Calculations on Ca2Pt4Al3Si (P-4m2) with DFT (r2SCAN) yield a principal EFG component V_zz at the Ca site of 1.64 ×10²¹ V/m², a Ca-site field-gradient asymmetry parameter of 0.29, a magnitude of the Ca quadrupole coupling constant of 1.61 MHz, a highest NQR transition frequency for Ca of 0.343 MHz and a Si-site field-gradient asymmetry parameter of 0.00.
Calculations on Sc2B3N5 (C2) with DFT (r2SCAN) yield a ΔH_f of -1.46 eV/atom.
Calculations on Zr2C (R-3m) with DFT (r2SCAN) yield a reflectivity (450 nm) of 34 %, a reflectivity (550 nm) of 43 %, a reflectivity (633 nm) of 45 % and a reflectivity (650 nm) of 46 %.
With r²SCAN+rVV10 with HSE06 band edges, we obtain for K replacing Ba (K_Ba) in BaMgTe2 (Pnma) (remark: further charges may be stable) an unpaired electron count at charge 0 of 1 and an unpaired electron count at charge -1 of 0.00.
With r²SCAN+rVV10, we obtain for Tl2HgGeCl6 (P-1) a Ge–Cl nearest-neighbor distance of 2.60 Å, a Hg–Cl nearest-neighbor distance of 2.63 Å and a Tl–Cl nearest-neighbor distance of 3.23 Å.
Calculations on Co4Rh3Ir2 (C2/m) with DFT (r2SCAN) yield a per-atom electron population of the occupied Co(3d) states of 7.6, a mean energy of the filled cobalt 3d states measured from the Fermi level of -2.81 eV, a per-atom electron population of the occupied Rh(4d) states of 8.3, a mean energy of the filled rhodium 4d states measured from the Fermi level of -3.19 eV, a per-atom electron population of the occupied Ir(5d) states of 7.9 and a mean energy of the filled iridium 5d states measured from the Fermi level of -3.66 eV.
With DFT (r2SCAN), we obtain for BaCaTa2O7 (Immm) an electron–LO-phonon coupling constant α_e of 2.78, a binding energy of the electron polaron of 198 meV, a polaron mass for electrons of 1.5 m_e, a Frohlich coupling strength for holes of 6.38 and a mean polar LO phonon energy of 71 meV.
With DFT (r2SCAN), we obtain for BaSr4Ti8Sn3O24 (Pmm2) a magnetization M of 0.00 Bohr magnetons per atom.
Calculations on LiYCu2Sb2 (P-3m1) with r²SCAN+rVV10 yield an atomic volume of 19.3 Å^3/atom.
With r²SCAN+U, we obtain for BaCaVO(PO4)2 (P21/c) a magnetic polarization J of 0.064 T.
With r²SCAN+rVV10, we obtain for Ag2SiTe2Se (Cmc2_1) a Si–Se nearest-neighbor distance of 2.35 Å, a Si–Te nearest-neighbor distance of 2.47 Å and an Ag–Se nearest-neighbor distance of 2.66 Å.
Calculations on Li2Mg3SnP4 (P-42m) with DFT (r2SCAN) yield a theoretical bandgap of 1.27 eV.
With r²SCAN+rVV10 with HSE06 band edges, we obtain for interstitial P in BaMg2P2 (P-3m1) (in the growth that favours it most) (remark: further charges may be stable) an E_f(q = -3, E_F = E_VBM) of 8.12 eV.
Calculations on Ni4AuIn3 (P4/mmm) with SevenNet-l3i5 (machine-learned potential) (remark: doubtful: it relaxed to a cell whose proportions differ from the given one's by over 8%) yield an atomic volume of 15.3 Å^3/atom.
Calculations on YTiF6 (Fm-3m) with PBEsol+DMFT yield a max. long-lived d moment (PM state) of 0.976 μB and a largest instantaneous d-shell magnetic moment of 1.205 μB.
With DFT (r2SCAN), we obtain for ZnBr3 (C2) (in the CdBr3 lattice) (remark: doubtful: it relaxed to a cell whose proportions differ from the given one's by over 8%) a lowest optical phonon frequency at Γ (imaginary shown as negative) of 31.49 cm⁻¹.